Simulation summary

GaAl3N3P in Cm
functional: HSE06
cell volume: 205.0 Å³
number of atoms in the cell: 16
volume per atom: 12.81 Å³

rhombohedral perovskite lanthanum aluminum oxide
functional: SevenNet-0 (machine-learned potential)
cell volume (hexagonal axes): 334.4 Å³
number of atoms in the cell: 30
volume per atom: 11.15 Å³